First-principles data

Formula; Symmetry; System; Theory; Result
CuBS2; I-42d; electrons; HSE06 + spin-orbit coupling; "(S²σ/τ)_max at T = 300 K subject to abs(S) ≥ 100 μV/K 2.8 ×10¹⁰ W/(m K² s); (S²σ/τ)_max at T = 600 K subject to abs(S) ≥ 100 μV/K 27 ×10¹⁰ W/(m K² s)"
Ca4Al6O13; I-43m; electrons; r²SCAN + spin-orbit coupling; "absolute Seebeck coefficient S(T = 600 K) at doping level N = 1e+18 cm⁻³ -489 μV K⁻¹; absolute Seebeck coefficient S(T = 600 K) at doping level N = 1e+19 cm⁻³ -293 μV K⁻¹; absolute Seebeck coefficient S(T = 600 K) at doping level N = 1e+20 cm⁻³ -120 μV K⁻¹"